Computed values

We ran DFT (LDA) on TiTaMo2Ge2 (P4mm) and found that its unit-cell volume is 93.38 Å³ and its number of formula units Z is 1.